Calculated properties

With r2SCAN, harmonic, at constant volume, we obtain for tetragonal Mo5Si3 (space group I4/mcm) a constant-volume heat capacity at 298 K (r2SCAN, harmonic approximation) of 175.2 J/(mol K). Experimentally, it has a heat capacity of 43.095 cal/(mol K) (298 K).
With r2SCAN, we obtain for CrMn6Ga3 (space group P2_1/m) an energy above hull (E_hull) of 36 meV/atom, a cohesive energy of 3.28 eV/atom, a density of states at the Fermi level of 0.49 per eV per atom, a band-structure Sommerfeld coefficient γ_band of 11.5 mJ/(mol K²) and a volumetric mass density of 6.76 g/cc.
With PBEsol+DMFT, we obtain for ZrV2B6 (space group P6/mmm) a γel of 10.917 mJ/(mol K²).
With r2SCAN, harmonic, we obtain for Cu2HgSnTe3S (space group Cm) a vibrational entropy S_vib at 298 K (r2SCAN) of 345.6 J/(mol K), a largest vibrational wavenumber at the Brillouin-zone centre (r2SCAN, LO shift omitted) of 289 1/cm, a phonon ω_min (r2SCAN, negative if imaginary, else 0) of 0 1/cm, a lowest zone-center optical phonon frequency from r2SCAN (imaginary modes shown as negative) of 35 1/cm, a mean vibrational frequency from the r²SCAN functional of 123 1/cm and a zero-point energy (r2SCAN) of 22.9 meV/atom.